We ran r²SCAN on CmPO4 [P21/c] and found that its convex hull distance ΔE_hull is 0.0 meV per atom, its cohesive energy is 6.25 eV atom⁻¹, its mass density is 7.77 g cm⁻³, its net magnetisation is 0.00 μB per formula unit and its formation energy per atom including spin-orbit coupling is -3.139 eV atom⁻¹.